| Crystal | Space group | System | Functional | Remark | Result |
|---|---|---|---|---|---|
| Bi2CuF12 | P-1 | - | r2SCAN+rVV10 | - | r.m.s. amplitude of vibration of bismuth parallel to the a axis at 298 K 0.108 angstrom; root-mean-square displacement of bismuth atoms along b at 298 K 0.099 angstrom; root-mean-square displacement of bismuth along the c axis at 298 K 0.103 angstrom; r.m.s. amplitude of vibration of copper parallel to the a axis at 298 K 0.110 angstrom; root-mean-square displacement of copper atoms along b at 298 K 0.098 angstrom; root-mean-square displacement of copper along the c axis at 298 K 0.107 angstrom |
| intermetallic VCuSn2 | P4/nmm | - | DFT-r2SCAN | - | magnetization M 0.00 μB/atom |
| amorphous Zr0.7La0.3O1.85 on 4H-SiC | - | - | r2SCAN with hybrid band edges | a learned potential made the glass | valence band offset (barrier for holes from 4H-SiC into Zr0.7La0.3O1.85) 2.41 eV |
| indium bromide InBr3 | C2/m | - | r2SCAN+rVV10 | - | energy of exfoliation 11.6 meV/Å^2; energy per atom required to isolate a layer from the bulk 57 meV atom⁻¹; single-layer ionisation potential 7.63 eV; E_vac − E_CBM (monolayer) 4.04 eV |
| bismuth tin selenide BiSn3Se6 | P2_1/m | - | r2SCAN+rVV10 | - | Se 4p PDOS per atom integrated over occupied states 4.5; E_F-referenced center of mass of the occupied Se 4p partial DOS -3.05 eV |
| Ti3O3N2 | Cm | electrons | r2SCAN with spin–orbit coupling | - | thermopower at 300 K for a doping level of 1e+18 cm⁻³ -559 μV K⁻¹; thermopower at 300 K for a doping level of 1e+19 cm⁻³ -362 μV K⁻¹; thermopower at 300 K for a doping level of 1e+20 cm⁻³ -179 μV K⁻¹; thermopower at 300 K for a doping level of 1e+21 cm⁻³ -48 μV K⁻¹ |
| cobalt chromium selenide CoCr2Se4 | C2/m | - | DFT-r2SCAN | - | electron density-of-states effective mass 10 m_0; effective density of states in the conduction band at 300 K 8.1e+20 cm^-3; energy distance to the next-lowest conduction band with the same spin orientation 0.40 eV; effective hole mass 0.85 m_0; m_h* (DOS) 2.0 m_0; effective density of states at the valence band edge at 300 K 7.2e+19 cm^-3 |
| Ba2SrSiO | P4/mmm | - | r2SCAN+rVV10 | - | volume-specific absorption cross-section σ_abs/V of a small sphere in H₂O (400–700 nm) 17 μm²/μm³; volume-specific absorption cross-section σ_abs/V of a small sphere in H₂O (700–1350 nm) 5.6 μm²/μm³ |
| junction between In0.6875Ga0.3125As0.875Sb0.125 and In0.0625Al0.25Ga0.6875Sb on InAs(001) | - | - | HSE06 with spin–orbit coupling | - | conduction band offset (In0.0625Al0.25Ga0.6875Sb relative to In0.6875Ga0.3125As0.875Sb0.125) 1.050 eV; calculated energy gap of In0.0625Al0.25Ga0.6875Sb 0.860 eV |
| ordered Cr2As0.5P0.5 | P4/nmm | superlattice with a 2 + 2 repeat | DFT-PBEsol | not the ground state | ΔH_f 0.12 eV atom⁻¹ |
| CsSi | P-43n | - | DFT-r2SCAN | - | C11 23.4 GPa; C12 8.4 GPa; C44 4.8 GPa |
| RhBO3 | R-3c | - | DFT-r2SCAN | - | highest LO frequency of the IR-active modes 1330 1/cm |
| GaAl5P6 | P-4m2 | at 2 GPa | DFT-PBEsol | - | lowest Γ-point phonon frequency excluding acoustic modes (imaginary reported as negative) 76.28 1/cm; average lattice thermal conductivity at 300 K 42.30 W/mK; phonon thermal conductivity perpendicular to the c-axis at 300 K 47.53 W/mK; lattice thermal conductivity κ_L along c at 300 K 31.84 W/mK; κ_l,avg (300 K, no isotope scattering) 42.79 W/mK |
| amorphous Ta62Cu23Ir8Pt7 (at.%) | - | - | DFT-r2SCAN | a learned potential made the glass; some cells are partly ordered | density ρ 15.7 g cm⁻³ |
| TiNb5C4 | C2/m | - | DFT-r2SCAN | - | unscreened Drude plasma energy 3.08 eV; lowest of the three principal unscreened plasma energies 2.27 eV; lowest plasmon excitation energy 22.51 eV; opaque-surface solar absorptance α_sol 46 %; luminous transmittance T_lum for a 10 nm thin film 22 %; energy width ΔE of the hyperbolic window 0.00 eV |
| Cu2Mg3Cl8 | C2/m | - | DFT-HSE06 | - | calculated energy gap 4.66 eV |
| Ti4MgSiC2 | P-6m2 | - | DFT-HSE06 | - | calculated energy gap 0.00 eV |
| C12H14O5S | P-1 | - | r2SCAN+rVV10 shifted to the HSE06 gap | - | refractive index at 589 nm for light polarized at 34° to b 1.60; refractive index at 589 nm in a direction 11° from the a axis 1.66; refractive index at 589 nm at 34° to the c axis 1.68 |
| hexagonal CdS (10-10) on top of Ga2Te5 (100) | - | - | r2SCAN+rVV10 | - | ideal work of separation (W_sep) 0.34 J/m²; closest atomic contact across the interface 2.92 angstrom; interfacial dipole 0.46 eV |
| cubic antiperovskite K3OI | - | at 300 kelvin | r2SCAN+rVV10 | - | third-order force as a percentage of the second-order force for classical thermal displacements 27; four-phonon scattering as a percentage of all scattering of heat-carrying phonons 25; coherences' conductivity κ_C as a percentage of total lattice thermal conductivity 12 |
| intermetallic YGa3 | Pm-3m | -3% isotropic strain within the (001) plane | DFT-PBEsol | - | cell volume per atom 17.8 Å³ per atom |
| amorphous Ta2O5–Bi2O3–HfO2–TiO2 (35.1 mol% Ta2O5, 14.2 mol% Bi2O3, 26.9 mol% HfO2, 23.9 mol% TiO2) | - | - | r2SCAN+rVV10 | a learned potential made the glass | density ρ 7.70 g cm⁻³ |
| intermetallic Mn5Al6 | Immm | - | HSE03 | - | magnetization M 1.46 μB/atom |
| mercury zinc oxide Hg2ZnO3 | P2_1/c | - | r2SCAN+rVV10 | - | calculated energy gap 1.15 eV |